Crystal, Space group, Functional, "Resistivity times mean free path, ρλ (in the basal plane) [10⁻¹⁶ Ω m²]", "Resistivity times mean free path, ρλ (along c) [10⁻¹⁶ Ω m²]", Poisson's ratio (Hill average), Longitudinal speed of sound in a polycrystal [km/s], Transverse speed of sound in a polycrystal [km/s], Elastic Debye temperature [K]
YMo₂Si₂C, P4/mmm, PBEsol, 14.26, 14.97, 0.304, 6.923, 3.675, 492.9